Compound	Symmetry	Case	Functional	Result
δ-AuSn	P63/mmc	+1% uniaxial strain along [11-20], other dimensions held	SOGGA	lowest optical phonon at the zone centre (negative if imaginary) 53.85 cm⁻¹
CaPtO3 (001) [Cmcm]/SrTe (100) [Fm-3m] junction	-	-	r2SCAN+rVV10	shortest distance across 2.35 Å
YScO3	Ibca	interstitial Sc, in the growth that favours it most	r2SCAN with HSE06 band edges	formation energy with Fermi level at valence band top (charge -3) 18.91 eV
2H-molybdenum disulfide	-	N–W complex (N_S–W_Mo)	HSE	transition level above valence band (0/-1) 0.28 eV; transition level below conduction band (0/-1) 1.15 eV
Mo2GaC MAX phase	-	-	PET-OMat-S (machine-learned potential)	lowest optical phonon at the zone centre (negative if imaginary) 74.48 cm⁻¹
CuIn4MnSe8	R3m	-	HSE	density of states within about 0.4 eV of the Fermi level 0.152 states/eV per atom; spin polarisation near the Fermi level 91.13 %; largest spin moment on one atom 4.405 μB
trigonal ordered Cd0.25Hg0.25Zn0.5Se	P3m1	at 4 GPa	r2SCAN+D3(BJ)	computed band gap 0.76 eV
YMg5Rh2	Immm	-	r²SCAN	mean Bader basin volume (Y) 18.2 Å³; mean Bader basin volume (Mg) 9.2 Å³; mean Bader basin volume (Rh) 49.4 Å³